Computed values

When hexagonal intermetallic LaNi4Ga (P-6m2) is calculated with r2SCAN meta-GGA, the unit cell volume is 88.26 Å³ and the number of formula units Z is 1.
We ran MACE-MPA-0 (machine-learned potential) on monoclinic intermetallic Ta10NiPt (C2/m) and found that its unit-cell volume (Z = 2) is 418.1 Å³ and its volume per atom is 17.42 Å³.